Simulation summary

PdPtGe [I-4m2] | DFT-r2SCAN | c$_{13}$: 154.4 GPa | c$_{33}$: 193.8 GPa | c$_{44}$: 50.88 GPa | Hill-averaged Poisson ratio: 0.386 | longitudinal wave velocity of the polycrystalline aggregate: 4.311 km/s | transverse wave speed c$_{T}$ in a polycrystalline solid: 1.860 km/s